First-principles data

[MACE-MPA-0 (machine-learned potential)] Li₄HfCO₆ (space group No. 5): conventional cell volume = 275.1 Å³, number of formula units Z = 2
[DFT-PBE] In₄CN₃ (space group No. 221): conventional cell volume (8 atoms) = 108.8 Å³
[hybrid DFT (HSE06)] Hg₂Mg₄S₃Se₃ (space group No. 156): conventional cell volume (12 atoms) = 306.2 Å³, volume per atom = 25.52 Å³
[DFT (r2SCAN)] intermetallic TiTa₆Rh (space group No. 38): conventional cell volume (16 atoms) = 275.2 Å³